TiAu8 (space group I4/mmm), Pd substituting for Au (next to 11 Au and 1 Ti), 1 in 24 / r²SCAN / energy of substitution -0.42 eV
Mg₂AuIn (space group #123), copper incorporated on the magnesium sublattice (Cu_Mg), 1/16 substitution / HSE06 / energy of substitution 0.77 eV
Mg₂Pt₉Ag (space group #123), copper incorporated on the magnesium sublattice (Cu_Mg), 1/4 substitution / SOGGA11 / energy of substitution 1.95 eV
Cd₃Zn₃S₂Se₄ (space group #8), aluminum incorporated on the zinc sublattice (Al_Zn) (site 2 of 3), 1/9 substitution / SevenNet-0 (machine-learned potential) / energy of substitution -0.57 eV
In₃B₃P₅As (space group #156), gallium incorporated on the boron sublattice (Ga_B) (next to 3 As and 1 P), 1/9 substitution / AM05 (remark: doubtful: it includes the strain energy of another functional's geometry) / energy of substitution -1.20 eV
laitakarite (Bi₄Se₃), cadmium incorporated on the bismuth sublattice (Cd_Bi) (3-fold site), 1/16 substitution / TM (remark: doubtful: it includes the strain energy of another functional's geometry) / energy of substitution 0.95 eV
TaPt₂Se₆ (space group #164), niobium incorporated on the tantalum sublattice (Nb_Ta), 1/4 substitution / r²SCAN (remark: doubtful: it includes the strain energy of another functional's geometry) / energy of substitution -0.21 eV
Al₃N₂As (space group #186), zinc incorporated on the aluminum sublattice (Zn_Al) (next to 4 N), 1/24 substitution / r²SCAN / energy of substitution 0.65 eV
Zr₅Al₃N (space group #193), sulfur incorporated on the nitrogen sublattice (S_N), 1/4 substitution / TPSS (remark: doubtful: it includes the strain energy of another functional's geometry) / energy of substitution 0.40 eV
TaNb2WS8 (space group Pmm2), Br substituting for S (next to 1 Nb and 2 Ta), 1 in 16 / SCAN+rVV10 (remark: doubtful: it includes the strain energy of another functional's geometry) / energy of substitution -0.39 eV
BaPtGe₃ (space group #107), iron incorporated on the platinum sublattice (Fe_Pt), 1/5 substitution / r2SCAN+rVV10 / energy of substitution 2.54 eV
Si₇CGe₆ (space group #146), aluminum incorporated on the silicon sublattice (Al_Si) (site 3 of 3), 1/14 substitution / r²SCAN / energy of substitution 0.70 eV
V₃Mo₄ (space group #148), chromium incorporated on the molybdenum sublattice (Cr_Mo) (next to 2 Mo and 6 V), 1/16 substitution / r²SCAN / energy of substitution 0.56 eV
zincblende ZnTe, carbon incorporated on the zinc sublattice (C_Zn), 1/16 substitution / r²SCAN / energy of substitution 5.80 eV
Zr₂Co₃Si₄ (space group #14), tantalum incorporated on the zirconium sublattice (Ta_Zr), 1/8 substitution / SOGGA (remark: doubtful: it includes the strain energy of another functional's geometry) / energy of substitution 0.88 eV
A15 Ta₃Pt, copper incorporated on the platinum sublattice (Cu_Pt), 1/8 substitution / HSE06 / energy of substitution 2.36 eV
HfZr3Bi4 (space group Pmmn), Sc substituting for Hf, 1 in 4 / r²SCAN (remark: doubtful: it includes the strain energy of another functional's geometry) / energy of substitution -0.79 eV
La₃Pt₄ (space group #148), lutetium incorporated on the lanthanum sublattice (Lu_La), 1/12 substitution / r²SCAN / energy of substitution 0.00 eV
BaTiO3 (space group C2221), As substituting for O (site 5 of 5), 1 in 18 / MS1 (remark: doubtful: it includes the strain energy of another functional's geometry) / energy of substitution 7.53 eV
MgCrF6 (space group R-3), In substituting for Cr, 1 in 4 / PBEsol / energy of substitution 1.73 eV
BaCaAu₂ (space group #123), zirconium incorporated on the calcium sublattice (Zr_Ca), 1/8 substitution / r2SCAN+SOC / energy of substitution 0.76 eV
Cs2Li2ZrSe4 (space group C222), As substituting for Se, 1 in 16 / HSE06 / energy of substitution 2.65 eV
Sr₂Rh₃Sn (space group #166), bismuth incorporated on the tin sublattice (Bi_Sn), 1/4 substitution / HSE06 / energy of substitution 0.34 eV
In₃Ga₂AlAs₆ (space group #1), sulfur incorporated on the arsenic sublattice (S_As) (site 1 of 3), 1/18 substitution / HSE06 (remark: doubtful) / energy of substitution 0.55 eV